Calculations on barium magnesium antimonide (Ba3Mg2Sb4) (C2/m) with r2SCAN + SOC (remark: The undoped crystal's own electrons and holes change the coefficient by 10 μV/K or more up to 10²⁰ per cm³ at 300 K, up to 10²⁰ at 600 K and up to 10²⁰ at 900 K, and the second set's often at heavier doping and lower temperature too. Those values, of which some even have their sign reversed, hang on the overlap, and on giving electrons and holes the same relaxation time. r2SCAN can close a real gap. HSE06 gives these bands no gap) yield a undoped Seebeck coefficient (best conducting, 300 K) of -33 μV/K, a undoped Seebeck coefficient (best conducting, 600 K) of -63 μV/K, a undoped Seebeck coefficient (best conducting, 900 K) of -77 μV/K, a undoped Seebeck coefficient (second, 600 K) of 33 μV/K and a undoped Seebeck coefficient (second, 900 K) of 39 μV/K.
Calculations on Na3As-type rubidium antimonide with HSE06 + SOC yield a undoped Seebeck coefficient (a, 600 K) of -409 μV/K, a undoped Seebeck coefficient (a, 900 K) of -275 μV/K, a undoped Seebeck coefficient (c, 600 K) of -407 μV/K and a undoped Seebeck coefficient (c, 900 K) of -278 μV/K.
Calculations on Cu2CdGeTe3Se (Cm) with HSE06 + SOC yield a undoped Seebeck coefficient (300 K) of -230 μV/K, a undoped Seebeck coefficient (600 K) of -166 μV/K and a undoped Seebeck coefficient (900 K) of -122 μV/K.
With HSE06 + SOC, we obtain for MgAgAs-type YAuPb a undoped Seebeck coefficient (300 K) of -31 μV/K, a undoped Seebeck coefficient (600 K) of -40 μV/K and a undoped Seebeck coefficient (900 K) of -46 μV/K.
With r2SCAN + SOC, we obtain for Ag3AsO4 (C2/c) (remark: The undoped crystal's own electrons and holes change the coefficient by 10 μV/K or more up to 10¹⁹ per cm³ at 600 K and up to 10²⁰ at 900 K, and the second set's often at heavier doping and lower temperature too. Those values, of which some even have their sign reversed, hang on the gap, and on giving electrons and holes the same relaxation time. r2SCAN usually makes a gap too narrow. HSE06 gives these bands a gap of 1.28 eV) a undoped Seebeck coefficient (third, 600 K) of -226 μV/K and a undoped Seebeck coefficient (third, 900 K) of -200 μV/K.
With r2SCAN + SOC, we obtain for AgCuHgSiS4 (I-4) (remark: The undoped crystal's own electrons and holes change the coefficient by 10 μV/K or more up to 10¹⁸ per cm³ at 600 K and up to 10¹⁹ at 900 K, and the second set's often at heavier doping and lower temperature too. Those values, of which some even have their sign reversed, hang on the gap, and on giving electrons and holes the same relaxation time. r2SCAN usually makes a gap too narrow. HSE06 gives these bands a gap of 1.45 eV) a undoped Seebeck coefficient (600 K) of -372 μV/K and a undoped Seebeck coefficient (900 K) of -262 μV/K.
Calculations on 4H-tin diselenide (P6_3mc) with r2SCAN + SOC (remark: The undoped crystal's own electrons and holes change the coefficient by 10 μV/K or more up to 10¹⁸ per cm³ at 600 K and up to 10¹⁹ at 900 K, and the second set's often at heavier doping and lower temperature too. Those values, of which some even have their sign reversed, hang on the gap, and on giving electrons and holes the same relaxation time. r2SCAN usually makes a gap too narrow. HSE06 gives these bands a gap of 1.03 eV) yield a undoped Seebeck coefficient (a, 600 K) of -510 μV/K, a undoped Seebeck coefficient (a, 900 K) of -365 μV/K and a undoped Seebeck coefficient (c, 600 K) of -268 μV/K.
With HSE06 + SOC, we obtain for 2H-gallium antimonide a undoped Seebeck coefficient (a, 300 K) of -269 μV/K, a undoped Seebeck coefficient (a, 600 K) of -274 μV/K, a undoped Seebeck coefficient (a, 900 K) of -233 μV/K, a undoped Seebeck coefficient (c, 300 K) of 285 μV/K, a undoped Seebeck coefficient (c, 600 K) of 75 μV/K and a undoped Seebeck coefficient (c, 900 K) of -112 μV/K.
Calculations on TeSeO (P21/m) with r2SCAN + SOC yield a undoped Seebeck coefficient (best conducting, 900 K) of -740 μV/K, a undoped Seebeck coefficient (second, 900 K) of -386 μV/K and a undoped Seebeck coefficient (third, 900 K) of 462 μV/K.
Calculations on Ag2CdGeS4 (I-42m) with r2SCAN + SOC (remark: The undoped crystal's own electrons and holes change the coefficient by 10 μV/K or more up to 10¹⁸ per cm³ at 900 K, and the second set's often at heavier doping and lower temperature too. Those values hang on the gap, and on giving electrons and holes the same relaxation time. r2SCAN usually makes a gap too narrow. HSE06 gives these bands a gap of 1.63 eV) yield a undoped Seebeck coefficient (a, 600 K) of -575 μV/K, a undoped Seebeck coefficient (a, 900 K) of -383 μV/K, a undoped Seebeck coefficient (c, 600 K) of -596 μV/K and a undoped Seebeck coefficient (c, 900 K) of -417 μV/K.
Calculations on potassium gold selenide (KAuSe2) (P4/mbm) with r2SCAN + SOC (remark: The undoped crystal's own electrons and holes change the coefficient by 10 μV/K or more up to 10¹⁹ per cm³ at 900 K, and the second set's often at heavier doping and lower temperature too. Those values, of which some even have their sign reversed, hang on the gap, and on giving electrons and holes the same relaxation time. r2SCAN usually makes a gap too narrow. HSE06 gives these bands a gap of 1.60 eV) yield a undoped Seebeck coefficient (600 K) of -392 μV/K and a undoped Seebeck coefficient (900 K) of -287 μV/K.
With r2SCAN + SOC, we obtain for InTe (R3m) (remark: The undoped crystal's own electrons and holes change the coefficient by 10 μV/K or more up to 10¹⁸ per cm³ at 900 K, and the second set's often at heavier doping and lower temperature too. Those values hang on the gap, and on giving electrons and holes the same relaxation time. r2SCAN usually makes a gap too narrow. HSE06 gives these bands a gap of 0.90 eV) a undoped Seebeck coefficient (a, 600 K) of -377 μV/K, a undoped Seebeck coefficient (a, 900 K) of -294 μV/K, a undoped Seebeck coefficient (c, 600 K) of 251 μV/K and a undoped Seebeck coefficient (c, 900 K) of 167 μV/K.